{"formula": "Ta3In", "sg": "P4/mmm", "xc": "PBEsol", "unit-cell volume [Å³]": 73.44, "number of formula units Z": 1}
{"formula": "Ti5N2", "sg": "C2/c, monoclinic", "xc": "r2SCAN", "volume of the conventional unit cell (28 atoms) [Å³]": 367.6, "volume per atom [Å³]": 13.13}
{"formula": "LiPbBi", "sg": "P4/nmm", "xc": "mBEEF", "conventional cell volume [Å³]": 155.7, "number of atoms in the cell": 6}
{"formula": "Ta3V8Au", "sg": "P3m1, trigonal", "xc": "r2SCAN", "cell volume V [Å³]": 177.8, "number of formula units Z": 1, "volume per atom [Å³]": 14.82}
{"formula": "BaHg2As2", "sg": "I4/mmm, tetragonal", "xc": "PBEsol", "cell volume [Å³]": 254.5, "number of atoms in the cell": 10}
{"formula": "CaMnF6", "sg": "P312, trigonal", "xc": "PBEsol", "cell volume [Å³]": 108.3, "number of formula units Z": 1}
{"formula": "HfTiSe4", "sg": "Pmn2_1, orthorhombic", "xc": "MACE-MPA-0 (machine-learned potential)", "unit-cell volume [Å³]": 313.3, "number of formula units Z": 2, "volume per atom [Å³]": 26.11}
{"formula": "Na2ZnSnSSe3", "sg": "Cm, monoclinic", "xc": "LDA", "cell volume [Å³]": 385.4, "number of formula units Z": 2}
{"formula": "WHfO4", "sg": "Pmn2_1, orthorhombic", "xc": "PBE", "unit cell volume [Å³]": 146.3, "number of atoms in the cell": 12}
{"formula": "Mg3CdZn2O6", "sg": "P1, triclinic", "xc": "LDA", "unit cell volume (12 atoms) [Å³]": 147.5, "volume per atom [Å³]": 12.29}
{"formula": "rock-salt GeSe", "sg": "Fm-3m", "xc": "PBEsol", "cell volume V (Z = 4) [Å³]": 172.0}
{"formula": "BiMn3(BO3)4", "sg": "C2", "xc": "r2SCAN+U", "volume of the conventional unit cell [Å³]": 410.4, "number of formula units Z": 2}
{"formula": "Fe6Ge2N", "sg": "P4/mmm, tetragonal", "xc": "r2SCAN", "cell volume V (Z = 1) [Å³]": 105.6, "volume per atom [Å³]": 11.73}
{"formula": "BaAg3Sb2", "sg": "C2/m, monoclinic", "xc": "r2SCAN", "cell volume (24 atoms) [Å³]": 626.9}
{"formula": "MgIn3SnP5", "sg": "P1, triclinic", "xc": "r2SCAN+rVV10", "cell volume V [Å³]": 252.1, "number of formula units Z": 1}
{"formula": "V9GaGe2", "sg": "Pmmm, orthorhombic", "xc": "PBE", "unit cell volume [Å³]": 326.2, "number of formula units Z": 2}